Computed values

Calculations on triclinic CaPO3F·2H2O in P-1 with r2SCAN+rVV10 yield a phonon contribution to the Helmholtz free energy (T = 50 K) of 158 meV/atom, a phonon contribution to the Helmholtz free energy (T = 100 K) of 157 meV/atom, a phonon contribution to the Helmholtz free energy (T = 200 K) of 150 meV/atom, a phonon contribution to the Helmholtz free energy (T = 298 K) of 137 meV/atom, a phonon contribution to the Helmholtz free energy (T = 600 K) of 71 meV/atom and a phonon contribution to the Helmholtz free energy (T = 1000 K) of -62 meV/atom.

Calculations on ZrCuP in I4/mmm with r2SCAN meta-GGA yield a C11 of 237 GPa, a C12 of 118 GPa, a C13 of 98.9 GPa, a C33 of 247 GPa, a C44 of 57.8 GPa and a C66 of 142 GPa.

With mBEEF, we obtain for orthorhombic Sc5Sb4Se in Immm (in the Sc5Sb4S lattice) a density of states N(E) averaged over approximately EF ± 0.2 eV of 0.251 states/eV per atom.

Calculations on ZrSe3 in P21/m (+2% biaxial strain in the (001) plane) with r2SCAN-L yield a median of the energy distribution of optical transitions of 4.099 eV.

Calculations on KRb3Mg4Bi4 in I4mm with DFT (PBEsol) yield a me* of 0.06 m₀.

With r2SCAN with spin–orbit coupling, we obtain for holes in tetragonal Sr2Sb in I4/mmm (remark: The undoped crystal's own electrons and holes change the coefficient by 10 μV/K or more up to 10²⁰ per cm³ at 300 K, up to 10²¹ at 600 K and up to 10²¹ at 900 K, and the second set's often at heavier doping and lower temperature too. Those values, of which some even have their sign reversed, hang on the overlap, and on giving electrons and holes the same relaxation time. r2SCAN can close a real gap) a S (600 K, doping 1e+18 cm⁻³) of -1 uV/K, a S (600 K, doping 1e+19 cm⁻³) of -1 uV/K, a S (600 K, doping 1e+20 cm⁻³) of 5 uV/K and a S (600 K, doping 1e+21 cm⁻³) of 15 uV/K.

Calculations on interstitial Al in InAlAs2 in R3m with r2SCAN+rVV10 with HSE06 band edges (remark: further charges may be stable) yield a zero-phonon energy for hole capture at a centre of charge +2 of 0.74 eV, a lattice relaxation energy for hole capture by the +2 charge state of 0.15 eV, an avg. phonon energy (h⁺ capture at q = +2) of 28 meV, a lower-bound Huang-Rhys factor for capture of a hole by the defect with charge +2 of 5.3, a classical hole capture barrier (q = +2) of 0.59 eV and a peak emission energy Eem for hole capture at charge +2 (if radiative) of 0.59 eV.

Calculations on orthorhombic BiSbS3 in Pmn21 with rVV10 yield a lowest ω_opt(Γ) (< 0 if imaginary) of 15.82 cm-1.

Calculations on orthorhombic Ag2MgF4 in Cmmm with r2SCAN meta-GGA yield a me* of 0.56 m₀.

Calculations on Li at the Sr position in orthorhombic strontium scandate in Pnma with DD-RSH-CAM (remark: further charges may be stable) yield a (+/-) thermodynamic transition level above the valence band edge of 1.55 eV and a (+/-) thermodynamic transition level below the conduction band edge of 4.98 eV.

With r2SCAN+rVV10, we obtain for cubic Rb2CuSbCl6 in Fm-3m a me* of 0.38 m₀.

With r2SCAN with spin–orbit coupling, we obtain for InSbBr6 in C2 a spin-orbit-induced spin splitting in the valence band of 36 meV and a conduction-band spin splitting Δc of 110 meV.

Calculations on C10H6N4O4 in P21/c with r2SCAN+rVV10 yield a C 2p electron count per atom (filled states) of 2.6, an occupied C 2p band centre relative to the VBM of -4.61 eV, a H 1s electron count per atom (filled states) of 0.7, an occupied H 1s band centre relative to the VBM of -5.54 eV, an O 2p electron count per atom (filled states) of 4.3 and an occupied O 2p band centre relative to the VBM of -3.34 eV.

Calculations on tetragonal Ca2CuO2F2 in I4/mmm with r2SCAN+U yield a maximum local spin magnetic moment μ_spin within a sphere of 0.56 μ_B.

With r2SCAN meta-GGA, we obtain for Zr2SbP in P63/mmc a ρλ along the worst axis of 46.1 ×10⁻¹⁶ Ω m².

With HSEsol, we obtain for rhombohedral Cu3TaTe3S in R3m (remark: without LO-TO splitting) a highest-frequency Γ mode without LO–TO splitting of 416 cm-1.